Calculated properties

compound  space group  method  electron DOS effective mass [m0]  effective density of states in the conduction band at 300 K [cm^-3]  CB1–CB2 separation [eV]  mh [m0]  density of states effective mass of holes [m0]  effective DOS Nv (T = 300 K) [cm^-3]
RaSnTeO6  P312, trigonal  r2SCAN  0.42  6.8e+18  2.95  4.1  12  1.1e+21